Q: What does LMBJ give for ZrSnO3 (space group Amm2) (+1% biaxial strain in the (010) plane, other dimensions held)?
A: The calculated band-gap energy is 3.0 eV.

Q: What does HSE06 hybrid DFT give for Fe2NdBaO5 (space group P4/mmm) (remark: 4f moments left out)?
A: The largest unsigned sphere-projected magnetic moment among iron sites is 3.77 μ_B.